Simulation summary

Task: estimate the DFT-PBEsol result for Ti₃Si₂ (space group P4/mbm, tetragonal).
Answer: unit cell volume 148.3 Å³ and number of formula units Z 2